At the DFT-PBEsol level, NiAs-type SnCu (P = 6 GPa) shows a resistivity times mean free path, ρλ (in the basal plane) of 8.313 10⁻¹⁶ Ω m² and a resistivity times mean free path, ρλ (along c) of 10.15 10⁻¹⁶ Ω m².

At the DFT (LDA) level, cubic Pd [Fm-3m] (+2.4% strain along [001], no Poisson relaxation) shows a resistivity times mean free path, ρλ (in the basal plane) of 4.110 10⁻¹⁶ Ω m², a resistivity times mean free path, ρλ (along c) of 4.072 10⁻¹⁶ Ω m², an energy relative to the unstrained cell of 7.295 meV/atom and a uniaxial stress, positive in tension of 6.306 GPa.

At the DFT-PBEsol level, trigonal PtCuAl3 [P3m1] shows a resistivity times mean free path, ρλ (in the basal plane) of 14.88 10⁻¹⁶ Ω m², a resistivity times mean free path, ρλ (along c) of 19.56 10⁻¹⁶ Ω m², a Poisson's ratio (Hill average) of 0.266, a longitudinal speed of sound in a polycrystal of 5.654 km/s, a transverse speed of sound in a polycrystal of 3.191 km/s and an elastic Debye temperature of 425.4 K.

According to DFT-r2SCAN, trigonal NiCuAl3 [P3m1] has a resistivity times mean free path, ρλ (in the basal plane) of 13.64 10⁻¹⁶ Ω m², a resistivity times mean free path, ρλ (along c) of 18.54 10⁻¹⁶ Ω m², a Poisson's ratio (Hill average) of 0.215, a longitudinal speed of sound in a polycrystal of 7.293 km/s, a transverse speed of sound in a polycrystal of 4.394 km/s and an elastic Debye temperature of 600.4 K.